1. PdAu2In3 (space group R3m): PBE cell volume V (hexagonal axes, Z = 3) 415.0 Å³
2. Cs2GdScSe4 (space group P-3m1): r²SCAN+rVV10 conventional cell volume 244.8 Å³, number of atoms in the cell 8
3. Au2AgIn (space group Pmm2): PET-OMat-S (machine-learned potential) conventional cell volume (Z = 1) 76.57 Å³, volume per atom 19.14 Å³
4. CoAlY (space group Pnma): r2SCAN conventional cell volume 213.4 Å³, number of atoms in the cell 12, volume per atom 17.78 Å³
5. Mg3NTe2 (space group P21/m): r²SCAN+rVV10 cell volume (Z = 8) 1099 Å³
6. Hg8S6TeSe (space group Pm): r2SCAN unit-cell volume 440.7 Å³, number of formula units Z 1
7. GaB3P4 (space group P-43m): revPBE+D3(BJ) cell volume V 105.1 Å³, number of atoms in the cell 8, volume per atom 13.14 Å³
8. AuNi4In (space group Cmmm): PBEsol unit cell volume 154.7 Å³, number of formula units Z 2
9. RuAgBi2O6 (space group R3): HSE06 (remark: doubtful) cell volume (hexagonal axes) 429.9 Å³, number of formula units Z 3, volume per atom 14.33 Å³
10. Fe2Pt3 (space group Fdd2): r2SCAN volume of the conventional unit cell 578.4 Å³, number of atoms in the cell 40
11. LiGa4 (space group I4/m): PBE unit cell volume 175.3 Å³, number of atoms in the cell 10, volume per atom 17.53 Å³
12. TaIn31Sn16S16 (space group P1): r²SCAN+rVV10 volume of the unit cell 1935 Å³, number of atoms in the cell 64
13. bcc copper: GFN1-xTB (tight binding) volume of the unit cell 28.21 Å³, number of atoms in the cell 2
14. CsGaSe2 (space group C2/c): r2SCAN unit cell volume (16 atoms) 560.0 Å³
15. Ta31Sb4Se5 (space group P4): r2SCAN volume of the conventional unit cell (40 atoms) 754.8 Å³
16. Ta3W2Nb3 (space group Imm2): PBEsol volume of the unit cell 272.1 Å³, number of formula units Z 2
17. ScNb2Al (space group P4/mmm): BEEF-vdW conventional cell volume 73.95 Å³, number of atoms in the cell 4, volume per atom 18.49 Å³
18. SrHoNiH5 (space group P2_1/m): r2SCAN unit cell volume (Z = 2) 175.4 Å³, volume per atom 10.96 Å³
19. VWIrPt (space group Pmmm): PET-OMat-S (machine-learned potential) unit cell volume (4 atoms) 58.73 Å³
20. Cd4MgS3Te2 (space group Cm): r2SCAN volume of the conventional unit cell 572.1 Å³, number of formula units Z 2, volume per atom 28.60 Å³
21. Ag4CuBr5 (space group R3m): HSE06 conventional cell volume (hexagonal axes, 30 atoms) 884.1 Å³
22. α-iron: LDA cell volume V (2 atoms) 20.93 Å³
23. RbLi2F3 (space group I4/mmm): r2SCAN cell volume 144.6 Å³, number of formula units Z 2
24. HfSn3Se8 (space group Cm): optB88-vdW conventional cell volume 654.6 Å³, number of formula units Z 2